DFT results

Crystal & Theory & Energy per unit area to separate the interface into unrelaxed slabs [J/m^2] & Vertical separation dz at the interface [Å] & WF of the contact [eV] & Vacuum level (VL) shift due to the added sheet [eV] \\
\hline
monolayer MoTe2 on PdBi2 & r²SCAN+rVV10 & 0.349 & 3.67 & 3.83 & 0.238 \\